Y2Cu2O2SeS (space group P4mm)
functional: r2SCAN
remark: signs depend on the cell's orientation
Pockels coefficient (r51): 0.93 pm/V
Pockels coefficient (r33): 0.88 pm/V
Pockels coefficient (r13): 0.23 pm/V

AsMgPSn (space group Cc, monoclinic)
functional: HSE06 + SOC
undoped Seebeck coefficient (900 K): -566 μV/K

beryllium cadmium selenide (Be4CdSe5) (space group P3m1, trigonal)
functional: HSE06
mean electron effective mass: 0.49 m_e

cesium thorium plutonium sulfide (Cs2ThPuS4) (space group P2/m, monoclinic)
functional: r2SCAN+rVV10
resistivity times mean free path along worst axis: 509 ×10⁻¹⁶ Ω m²

BaMgZnIn2 (space group I-4m2)
functional: r2SCAN
colour CIELAB (L*): 80
colour CIELAB (a*): -2
colour CIELAB (b*): 4
colour CIELAB (C*): 5

amorphous SrTiO3, Ta on Ti's site, mean over sites
functional: HSE06
remark: this method missed its lab check; a learned potential made the glass; only 2 of 6 sites gave a value
vertical level above valence band (charge -1 to 0): 3.24 eV
vertical level below conduction band (charge -1 to 0): 1.75 eV

Ti5Fe intermetallic (space group P4/mmm, tetragonal)
functional: MACE-MPA-0 (machine-learned potential)
formation energy: -0.1 eV/atom

rubidium chromium fluoride (Rb2CrF5) (space group P4/mmm, tetragonal)
functional: PBEsol
largest spin moment on one atom: 2.459 μB

ordered In0.25Ga0.25Al0.5Sb (space group Pmm2, orthorhombic)
functional: r2SCAN
mean electron effective mass: 0.14 m_e

CsGdCdSe3 (space group Cmcm)
functional: r2SCAN+rVV10 and HSE06
strongest infrared line: 116 cm-1
strongest infrared line's intensity: 337 km/mol
total infrared intensity: 942 km/mol
highest polar longitudinal frequency: 218 cm-1

LiMgGeO2(BO3) (space group Pbam)
functional: r2SCAN
electronic permittivity by r2SCAN: 3.17

C14H18N4O4S2 (space group P-1, triclinic)
functional: r2SCAN+rVV10
gap slope with pressure: -42.5 meV/GPa
calculated gap slope with log volume: 0.53 eV
calculated least direct gap slope with log volume: 0.19 eV
hydrostatic bulk modulus: 12.6 GPa

barium gold silicide (BaAuSi) (space group P-6m2, hexagonal)
functional: r2SCAN
interband ε2 (3 eV): 2.7
interband ε2 (5 eV): 6.9

platinum telluride (Pt2Te3) (space group C2/m, monoclinic), Li dopant on a Pt site (next to 3 Pt and 3 Te), 1 in 12
functional: PET-MAD-S 1.6 (machine-learned potential)
remark: doubtful: it includes the strain energy of another functional's geometry
substitution energy: 0.4 eV

CaMnO8P2 (space group C2/m, monoclinic)
functional: r2SCAN+U shifted to the HSE06 gap
refractive index at 589 nm (at 34° from a): 1.95
refractive index at 589 nm (at 5° from b): 2.02
refractive index at 589 nm (at 32° from c): 2.04

Y2Ni2Al intermetallic (space group C2/c, monoclinic)
functional: r2SCAN
resistivity times mean free path along worst axis: 21.0 ×10⁻¹⁶ Ω m²